Within Boltzmann equation in r2SCAN, CaSnN2 (R-3m) (temperature: 300) is found to have a mean lattice thermal conductivity at 300 K by the Boltzmann equation in r2SCAN of 16.43 W/(m K), a lattice thermal conductivity in its worst direction at 300 K by the Boltzmann equation in r2SCAN of 12.52 W/(m K), a ratio of the best direction's lattice thermal conductivity to the worst's at 300 K by the Boltzmann equation in r2SCAN of 1.47, a mean width of the phonons, as a share of their frequency, at 300 K by the Boltzmann equation in r2SCAN of 1.71 % and a share of the lattice thermal conductivity that is tunnelling between modes at 300 K by the Boltzmann equation in r2SCAN of 1.25 %. Within r²SCAN, F on O's site next to a vacancy of Si in ZrSiO4 (I41/amd) (remark: F_O–v_Si can rearrange into a lower defect) is found to have a transition level above valence band (0/-3) of 1.77 eV. SrLaGaO4 (I4mm) was studied in r²SCAN, where its static dielectric constant equals 26.6. When SrLaGaO4 (I4/mmm) is measured, the static permittivity is 22. Within r2SCAN+rVV10, Ag6BiCl12 (R-3) is found to have a net spin moment (with spin-orbit coupling) of 0.67 μB per formula unit.